Computed values

Calculations on tetragonal GaBe2CuTe4 (space group I-4) with the RPA on formation and cohesion (on r2SCAN's orbitals) yield a formation energy by the RPA of -0.47 eV per atom and a cohesive energy by the RPA of 3.12 eV per atom.